r²SCAN+rVV10 run on LaMg2(111) [Fd-3m]/Cu(100) [Fm-3m] junction, coincidence cell 4 finished: W_sep = 2.41 J/m², shortest interfacial contact distance = 2.54 Å, ΔΦ (LaMg2 relative to Cu) = -1.47 eV
r²SCAN run on SrCu4Si [Cmmm] finished: ρ × λ (worst axis) = 15.8 ×10⁻¹⁶ Ω m²
r²SCAN run on Ca5Ir2Zn5 [C2/m] finished: spectral extent of optical hyperbolicity = 0.00 eV, average imaginary part of the interband relative permittivity (800–2500 nm) = 35
r²SCAN run on BaCu2Al2 [I4/mmm] finished: reflection dip wavelength λ_dip = 530 nm, R at the reflectance dip = 56 %
r²SCAN+rVV10 run on C5H9N2O4P [P21] finished: formation enthalpy = -0.70 eV per atom
DD-RSH-CAM run on AgCuCdSiS4 [I-4], Ag vacancy finished: E(−/0) - E_VBM = 0.15 eV, E_CBM - E(−/0) = 2.57 eV
r²SCAN run on KNa2BO3 [Pmmn] finished: B a-axis RMS displacement at 298 K = 0.094 Å, u_rms(B) along b at 298 K = 0.097 Å, B c-axis RMS displacement at 298 K = 0.094 Å, O a-axis RMS displacement at 298 K = 0.103 Å, u_rms(O) along b at 298 K = 0.145 Å, O c-axis RMS displacement at 298 K = 0.105 Å
r²SCAN run on Pd5CdP [P4/mmm] finished: elastic shear modulus = 53.8 GPa, Young's modulus of elasticity = 145 GPa, Poisson's ratio = 0.35, ρ = 10.3 g cm⁻³, bulk modulus B = 164 GPa, Ranganathan–Ostoja-Starzewski anisotropy index = 0.89